Simulation summary

C10H6N8 (#14); r2SCAN+rVV10; cell volume V: 469.4 Å³; number of formula units Z: 2
WMoSSe3 (#31); PET-MAD-S 1.6+D3(BJ) (machine-learned potential); cell volume V: 241.0 Å³; number of atoms in the cell: 12; volume per atom: 20.08 Å³
HfNbZn2 (Fm-3m); hybrid DFT (HSE06); cell volume V: 272.3 Å³; number of formula units Z: 4; volume per atom: 17.02 Å³
La2RhC (Immm); MACE-MPA-0 (machine-learned potential); cell volume V (8 atoms): 211.2 Å³; volume per atom: 26.40 Å³
LiLa3O2N2 (#8); DFT (r2SCAN); cell volume V: 276.0 Å³; number of atoms in the cell: 16
Ca4Ni4Pb (C2/m); HISS; cell volume V: 392.0 Å³; number of atoms in the cell: 18
TaNb2Sn3Se6 (P-62m); MACE-MPA-0 (machine-learned potential); cell volume V (Z = 1): 290.8 Å³; volume per atom: 24.23 Å³
La7Co2In2 (#65); DFT (r2SCAN); cell volume V: 687.7 Å³; number of formula units Z: 2